Computed values

crystal & symmetry & functional & remark & Fermi level relative to the VBM at 700 K [eV] \\
\hline
AgMg$_{2}$AlSe$_{4}$ & I-42m & py-sc-fermi, on r²SCAN+rVV10's energies with HSE06's band edges & or more & 1.48 \\